First-principles data

Calculations on Ti3ZnAl(110) surface (Cmcm) (7.6 Å slab) with HSE yield a density of states within about 0.2 eV of the Fermi level of 0.720 states/eV per atom.
With r²SCAN, we obtain for TiTa4 (R-3m) a volume of 17.9 Å³/atom.
With r2SCAN+rVV10, we obtain for Fm-3m ZrN(100) on Pm-3m Sc3InN(100) a work of separation of 3.68 J/m², a shortest distance across of 2.25 Å and a contact potential of -1.31 eV.
Calculations on Sc3Ni8Zn3Al2(110) surface (Pm-3m) (ISPIN = 1) with r²SCAN yield a surface energy of 1.56 J/m2.
Calculations on fcc Ar (Fm-3m) with HSE yield a calculated least direct gap of 10.41 eV and a calculated band gap with spin-orbit coupling of 10.35 eV. As measured, it has a band gap of 14.17 eV (solid, Wannier exciton series limit, exciton absorption spectra) and a band gap of 14.2 eV (fcc).
Calculations on AuSb2H4F16 (P-1) with r2SCAN+rVV10 yield a field gradient Vzz (Sb) of -7.42 ×10²¹ V/m², a field gradient's asymmetry (Sb) of 0.72, a quadrupole coupling size (Sb) of 97.4 MHz and a highest NQR line (Sb) of 27.0 MHz.
Calculations on ZnFeIrO6(10-10) surface (P-31c) (FeO2 (out of FeIrO4) termination above IrO2 (out of FeIrO4) and Zn2O4) with r²SCAN yield a moment within spheres of topmost atoms (Fe) of 2.76 μB and a moment within spheres of topmost atoms (Ir) of 0.84 μB.
Calculations on Al4As3Sb (I212121) with HSE yield a calculated band gap of 1.92 eV.
Calculations on the 99Ru Mössbauer spectrum of Sr3Ru4Ga4 (I-43m) with r²SCAN yield an isomer shift against Ru metal (Ru) of -0.23 mm/s, a quadrupole coupling (Ru) of -0.51 mm/s, a field gradient Vzz (Ru) of -6.53 ×10²¹ V/m² and a field gradient's asymmetry (Ru) of 0.00.
Calculations on LaYPtRh (Amm2) with HSE yield a formation energy of -1.13 eV/atom.
With r²SCAN, we obtain for LaBi6O4(PO4)4 (P-1) an electrons per atom (filled shells, La 5d) of 1.0, a band centre from the valence band top (filled shells, La 5d) of -5.92 eV, an electrons per atom (filled shells, La 4f) of 0.2, a band centre from the valence band top (filled shells, La 4f) of -4.68 eV, an electrons per atom (filled shells, Bi 6s) of 1.8 and a band centre from the valence band top (filled shells, Bi 6s) of -10.67 eV.
With HSE06 + spin-orbit coupling, we obtain for ordered GeSe0.2S0.8 (C2/m) a undoped conductivity over relaxation time (300 K) of 0.10 ×10¹⁸ per Ω m s, a undoped conductivity over relaxation time (600 K) of 1.1 ×10¹⁸ per Ω m s and a undoped conductivity over relaxation time (900 K) of 3.4 ×10¹⁸ per Ω m s.